Cs5OCl2F [Cmc21] by r2SCAN+rVV10 => F 2p electron count per atom (filled states) 5.8, occupied F 2p band center relative to the valence band maximum -4.09 eV
chromium vanadium sulfide CrVS₄ [C2] by r2SCAN+rVV10 => Cr 3d electron count per atom (filled states) 4.8, occupied Cr 3d band center relative to the valence band maximum -2.48 eV, V 3d electron count per atom (filled states) 3.7, occupied V 3d band center relative to the valence band maximum -3.18 eV, S 3p electron count per atom (filled states) 4.5, occupied S 3p band center relative to the valence band maximum -3.17 eV
TlTaH2Cl8 [P-1] by r2SCAN+rVV10 => Tl 6s electron count per atom (filled states) 2.0, occupied Tl 6s band center relative to the valence band maximum -2.60 eV, Tl 6p electron count per atom (filled states) 0.7, Ta 5d electron count per atom (filled states) 3.2, H 1s electron count per atom (filled states) 0.4, occupied H 1s band center relative to the valence band maximum -5.14 eV
lanthanum ruthenium silver carbide La₂RuAgC [P4/mmm] by r2SCAN => La 5d electron count per atom (filled states) 2.1, EF-referenced center of mass of the occupied La 5d partial DOS -2.08 eV, La 4f electron count per atom (filled states) 0.2, EF-referenced center of mass of the occupied La 4f partial DOS -1.74 eV, Ru 4d electron count per atom (filled states) 7.1, EF-referenced center of mass of the occupied Ru 4d partial DOS -2.11 eV
plutonium technetium boride PuTcB₄ [Pbam] by r2SCAN => Pu 6d electron count per atom (filled states) 2.4, EF-referenced center of mass of the occupied Pu 6d partial DOS -4.38 eV, Pu 5f electron count per atom (filled states) 5.1, EF-referenced center of mass of the occupied Pu 5f partial DOS -1.27 eV, Tc 4d electron count per atom (filled states) 5.8, EF-referenced center of mass of the occupied Tc 4d partial DOS -2.87 eV
Li3Tl3PdO8 [R-3m] by r2SCAN => Tl 6s electron count per atom (filled states) 0.8, occupied Tl 6s band center relative to the valence band maximum -5.34 eV, Tl 6p electron count per atom (filled states) 0.7, occupied Tl 6p band center relative to the valence band maximum -3.28 eV, Pd 4d electron count per atom (filled states) 7.9, occupied Pd 4d band center relative to the valence band maximum -3.54 eV
palladium tin arsenide PdSnAs₂ [C2/m] by r2SCAN => Pd 4d electron count per atom (filled states) 9.2, EF-referenced center of mass of the occupied Pd 4d partial DOS -3.50 eV, Sn 5s electron count per atom (filled states) 1.6, EF-referenced center of mass of the occupied Sn 5s partial DOS -6.91 eV, Sn 5p electron count per atom (filled states) 2.2, EF-referenced center of mass of the occupied Sn 5p partial DOS -3.37 eV
yttrium titanium niobium oxide Y₄Ti₂Nb₂O₁₅ [Imm2] by r2SCAN => O 2p electron count per atom (filled states) 4.9, occupied O 2p band center relative to the valence band maximum -2.24 eV
K₂U₃O₈(SeO₃)₂ [P-1] by r2SCAN => K 3p electron count per atom (filled states) 6.0, occupied K 3p band center relative to the valence band maximum -11.36 eV, U 6d electron count per atom (filled states) 1.7, occupied U 6d band center relative to the valence band maximum -3.37 eV, U 5f electron count per atom (filled states) 2.6, occupied U 5f band center relative to the valence band maximum -1.89 eV
cesium scandium antimonide Cs₃ScSb₂ [Ibam] by r2SCAN+rVV10 => Sb 5p electron count per atom (filled states) 4.5, occupied Sb 5p band center relative to the valence band maximum -1.08 eV
Y2TiIr4P3 [P-4m2] by r2SCAN => Y 4d electron count per atom (filled states) 2.2, EF-referenced center of mass of the occupied Y 4d partial DOS -3.16 eV, Ti 3d electron count per atom (filled states) 2.9, EF-referenced center of mass of the occupied Ti 3d partial DOS -2.54 eV, Ir 5d electron count per atom (filled states) 7.9, EF-referenced center of mass of the occupied Ir 5d partial DOS -3.65 eV
calcium platinum arsenide Ca₃Pt₂As₄ [C2/m] by r2SCAN => Pt 5d electron count per atom (filled states) 9.2, EF-referenced center of mass of the occupied Pt 5d partial DOS -3.51 eV, As 4s electron count per atom (filled states) 1.7, EF-referenced center of mass of the occupied As 4s partial DOS -11.51 eV, As 4p electron count per atom (filled states) 4.0, EF-referenced center of mass of the occupied As 4p partial DOS -3.66 eV
lithium gold vanadium oxide Li₂AuVO₂ [P-3m1] by r2SCAN => Au 5d electron count per atom (filled states) 9.8, EF-referenced center of mass of the occupied Au 5d partial DOS -4.71 eV, V 3d electron count per atom (filled states) 3.3, EF-referenced center of mass of the occupied V 3d partial DOS -2.88 eV, O 2p electron count per atom (filled states) 5.1, EF-referenced center of mass of the occupied O 2p partial DOS -5.49 eV
Ca-Mg-Ag compound CaMgAg [Cmcm] by r2SCAN => Ag 4d electron count per atom (filled states) 9.9, EF-referenced center of mass of the occupied Ag 4d partial DOS -5.16 eV
LaRhBi [P-62m] by r2SCAN => La 5d electron count per atom (filled states) 2.1, EF-referenced center of mass of the occupied La 5d partial DOS -2.61 eV, La 4f electron count per atom (filled states) 0.2, EF-referenced center of mass of the occupied La 4f partial DOS -1.90 eV, Rh 4d electron count per atom (filled states) 8.4, EF-referenced center of mass of the occupied Rh 4d partial DOS -2.32 eV
Ba2(OH)2ICl [P3m1] by r2SCAN => I 5p electron count per atom (filled states) 5.7, occupied I 5p band center relative to the valence band maximum -0.92 eV, Cl 3p electron count per atom (filled states) 5.8, occupied Cl 3p band center relative to the valence band maximum -2.33 eV
Pd2AuBi2 [Immm] by r2SCAN => Bi 6p electron count per atom (filled states) 3.1, EF-referenced center of mass of the occupied Bi 6p partial DOS -3.43 eV
barium rhodium tin antimonide BaRh₂SnSb [P4/nmm] by r2SCAN => Sn 5p electron count per atom (filled states) 2.7, EF-referenced center of mass of the occupied Sn 5p partial DOS -2.91 eV, Sb 5s electron count per atom (filled states) 1.6, EF-referenced center of mass of the occupied Sb 5s partial DOS -9.97 eV, Sb 5p electron count per atom (filled states) 3.6, EF-referenced center of mass of the occupied Sb 5p partial DOS -3.57 eV
lithium calcium bismuth fluoride LiCaBiF₆ [P-31c] by r2SCAN => Bi 6s electron count per atom (filled states) 1.9, occupied Bi 6s band center relative to the valence band maximum -6.97 eV, Bi 6p electron count per atom (filled states) 0.9, occupied Bi 6p band center relative to the valence band maximum -3.88 eV, F 2p electron count per atom (filled states) 5.7, occupied F 2p band center relative to the valence band maximum -2.50 eV
Pr-Au-Pb compound PrAuPb [P6₃/mmc] by r2SCAN => Pr 5d electron count per atom (filled states) 2.1, EF-referenced center of mass of the occupied Pr 5d partial DOS -2.33 eV, Au 5d electron count per atom (filled states) 9.6, EF-referenced center of mass of the occupied Au 5d partial DOS -4.87 eV, Pb 6s electron count per atom (filled states) 1.5, EF-referenced center of mass of the occupied Pb 6s partial DOS -9.16 eV
tungsten aluminum germanide WAlGe [I4mm] by r2SCAN => W 5d electron count per atom (filled states) 5.2, EF-referenced center of mass of the occupied W 5d partial DOS -2.19 eV, Al 3p electron count per atom (filled states) 2.1, EF-referenced center of mass of the occupied Al 3p partial DOS -4.08 eV, Ge 4s electron count per atom (filled states) 1.2, EF-referenced center of mass of the occupied Ge 4s partial DOS -8.68 eV
Pb₃(BO₃)₂ [C2/m] by r2SCAN+rVV10 => O 2p electron count per atom (filled states) 4.9, occupied O 2p band center relative to the valence band maximum -3.03 eV
Y-Pt-Cu-Au compound Y₂Pt₅Cu₂Au [P4/mbm] by r2SCAN => Y 4d electron count per atom (filled states) 2.1, EF-referenced center of mass of the occupied Y 4d partial DOS -3.47 eV, Pt 5d electron count per atom (filled states) 9.1, EF-referenced center of mass of the occupied Pt 5d partial DOS -3.21 eV, Cu 3d electron count per atom (filled states) 9.7, EF-referenced center of mass of the occupied Cu 3d partial DOS -3.24 eV
LaInTe2 [Amm2] by r2SCAN+rVV10 => Te 5s electron count per atom (filled states) 1.7, occupied Te 5s band center relative to the valence band maximum -11.51 eV, Te 5p electron count per atom (filled states) 4.4, occupied Te 5p band center relative to the valence band maximum -3.05 eV
Ba2MgGa4Al3 [P-4m2] by r2SCAN => Ba 5p electron count per atom (filled states) 5.9, EF-referenced center of mass of the occupied Ba 5p partial DOS -13.45 eV, Ga 4s electron count per atom (filled states) 1.2, EF-referenced center of mass of the occupied Ga 4s partial DOS -6.22 eV, Ga 4p electron count per atom (filled states) 2.6, EF-referenced center of mass of the occupied Ga 4p partial DOS -2.37 eV
Y-Mg-Ag compound YMg₁₀Ag₂ [Fmmm] by r2SCAN => Y 4d electron count per atom (filled states) 2.7, EF-referenced center of mass of the occupied Y 4d partial DOS -1.10 eV, Ag 4d electron count per atom (filled states) 9.9, EF-referenced center of mass of the occupied Ag 4d partial DOS -5.29 eV
cesium strontium indium iodide Cs₃SrIn₃I₈ [R-3m] by r2SCAN+rVV10 => Cs 5p electron count per atom (filled states) 6.0, occupied Cs 5p band center relative to the valence band maximum -8.10 eV, In 5s electron count per atom (filled states) 2.0, occupied In 5s band center relative to the valence band maximum -2.51 eV, In 5p electron count per atom (filled states) 0.9, I 5p electron count per atom (filled states) 5.5
manganese nickel germanide Mn₂Ni₅Ge [Pbam] by r2SCAN => Ge 4p electron count per atom (filled states) 3.3, EF-referenced center of mass of the occupied Ge 4p partial DOS -4.82 eV
barium indium gallium oxide Ba₃InGa₂O₈ [C2/m] by r2SCAN => Ga 4s electron count per atom (filled states) 0.5, occupied Ga 4s band center relative to the valence band maximum -5.01 eV, Ga 4p electron count per atom (filled states) 0.9, occupied Ga 4p band center relative to the valence band maximum -2.77 eV, O 2p electron count per atom (filled states) 5.1, occupied O 2p band center relative to the valence band maximum -1.44 eV
Hf-Pd-In compound Hf₂Pd₉In [P4/mmm] by r2SCAN => In 5p electron count per atom (filled states) 1.9, EF-referenced center of mass of the occupied In 5p partial DOS -3.73 eV
barium platinum tin antimonide BaPt₂SnSb [P2₁/m] by r2SCAN => Ba 5p electron count per atom (filled states) 6.0, EF-referenced center of mass of the occupied Ba 5p partial DOS -13.40 eV, Pt 5d electron count per atom (filled states) 9.2, EF-referenced center of mass of the occupied Pt 5d partial DOS -3.34 eV, Sn 5s electron count per atom (filled states) 1.5, EF-referenced center of mass of the occupied Sn 5s partial DOS -7.55 eV
YAuSnS3 [Pnma] by r2SCAN => S 3p electron count per atom (filled states) 4.7, occupied S 3p band center relative to the valence band maximum -3.04 eV